First-principles data

As1 Cu3 Se2 Te2 [C2]; HSEsol+SOC; unit cell volume (Z = 2): 370.9 Å³
Li2IrPd [R-3m]; DFT-r2SCAN; volume of the unit cell (hexagonal axes, 24 atoms): 321.1 Å³
Ge2 O8 Sn1 W1 [Cmm2]; DFT-PBEsol; unit cell volume (Z = 2): 260.0 Å³
Ag1 Po2 Y1 [R-3m]; DFT-PBEsol; volume of the conventional unit cell (hexagonal axes, Z = 3): 359.0 Å³
Cu2 Si1 [Immm]; vdW-DF2 (remark: doubtful: it relaxed to a cell whose proportions differ from the given one's by over 8%); conventional cell volume: 83.76 Å³; number of atoms in the cell: 6; volume per atom: 13.96 Å³
Al7 B1 N8 [P3m1]; DFT-r2SCAN; unit cell volume: 156.7 Å³; number of formula units Z: 1
Ga1 Hg2 Na1 S4 [I-42m]; MS1; cell volume (16 atoms): 396.2 Å³
La3 O1 Y1 [Pm-3m]; SevenNet-l3i5 (machine-learned potential); volume of the conventional unit cell: 140.8 Å³; number of formula units Z: 1
Al1 Bi1 Ga4 P2 Sb2 [Cm]; DFT-HSE06; volume of the unit cell (20 atoms): 513.4 Å³
Be1 Ca1 F6 K2 [Fm-3m]; r2SCAN+rVV10; cell volume V: 506.0 Å³; number of formula units Z: 4
A-type lanthanum(III) oxide; PET-MAD-S 1.6 (machine-learned potential); unit cell volume: 81.51 Å³; number of formula units Z: 1; volume per atom: 16.30 Å³
güggenite (Cu2MgO3); DFT-r2SCAN; unit cell volume: 118.9 Å³; number of atoms in the cell: 12
Hg1 Se2 Te4 Zn5 [P3m1]; DFT (LDA); conventional cell volume: 318.2 Å³; number of formula units Z: 1; volume per atom: 26.52 Å³
As1 Au4 Ba4 Bi2 P1 [P-6m2]; DFT-PBEsol; unit cell volume: 346.2 Å³; number of atoms in the cell: 12
In3 Lu3 S4 Se2 [P1]; PET-OMAD-S (machine-learned potential); volume of the conventional unit cell: 292.0 Å³; number of atoms in the cell: 12; volume per atom: 24.33 Å³
Zn1 Zr2 [I4/mmm]; MACE-MPA-0 (machine-learned potential); volume of the conventional unit cell: 122.1 Å³; number of atoms in the cell: 6
Ca1 O4 Sn2 [Imma]; DFT-r2SCAN; cell volume: 430.6 Å³; number of formula units Z: 4
Al2 As1 B4 N5 [Cm]; rev-vdW-DF2 (remark: doubtful: the cells may differ in a second way, such as a distortion that only some of them made, so their differences needn't come from the stated change); conventional cell volume: 225.8 Å³; number of formula units Z: 2
B2 F10 Li3 Na1 [C2/m]; BEEF-vdW; cell volume (32 atoms): 365.9 Å³
Pb1 Pt2 Sn1 [P-6m2]; MACE-MPA-0 (machine-learned potential); unit-cell volume: 87.58 Å³; number of formula units Z: 1; volume per atom: 21.90 Å³
Al5 Cu1 Ta2 [P4/mmm]; PET-MAD-S 1.6 (machine-learned potential); cell volume V: 122.0 Å³; number of formula units Z: 1; volume per atom: 15.25 Å³
Co1 Si2 Ta1 Zr1 [F222]; DFT-r2SCAN (remark: doubtful); unit cell volume: 317.2 Å³; number of formula units Z: 4; volume per atom: 15.86 Å³
Mg8 O32 Rh1 Sc15 [R-3m]; r2SCAN0; unit cell volume (hexagonal axes, 168 atoms): 1967 Å³
face-centered cubic titanium; revPBE; unit cell volume (4 atoms): 70.74 Å³; volume per atom: 17.68 Å³
In1 Nb1 S2 [P-6m2]; DFT-r2SCAN; conventional cell volume: 83.36 Å³; number of atoms in the cell: 4
spinel ZnCr2S4 [Fd-3m]; DFT-HSE06; cell volume V (Z = 8): 1005 Å³
Ge1 Ni8 Si7 [R3]; DFT-r2SCAN; unit cell volume (hexagonal axes): 544.0 Å³; number of atoms in the cell: 48
As5 Ga1 In6 Sb2 [R3m]; DFT-r2SCAN; unit cell volume (hexagonal axes): 1238 Å³; number of atoms in the cell: 42; volume per atom: 29.49 Å³
Fe2As (diiron arsenide) [P4/nmm]; r2SCANh; unit-cell volume (6 atoms): 86.40 Å³
Hf1 Mo2 Se8 [P-3m1]; rev-vdW-DF2; volume of the conventional unit cell: 309.3 Å³; number of atoms in the cell: 11; volume per atom: 28.12 Å³
Zr6CN5 [C2/m]; PET-MAD-S 1.6 (machine-learned potential); volume of the conventional unit cell: 295.6 Å³; number of formula units Z: 2; volume per atom: 12.32 Å³
Ge2 Np1 Rh2 [I4/mmm]; MACE-MPA-0 (machine-learned potential); volume of the conventional unit cell (10 atoms): 178.5 Å³; volume per atom: 17.85 Å³